Calculated properties

Compound, Symmetry, System, Functional, CV per unit volume [MJ/(m³ K)]
orthorhombic InCrO₄, No. 63, 600 K, r2SCAN+U, 2.88
monoclinic GeSi₂O₆, No. 15, 600 K, r²SCAN, 2.52